r²SCAN gives Rh₅Fe (No. 123) (remark: not the ground state) a net moment per formula unit of 3.89 μB.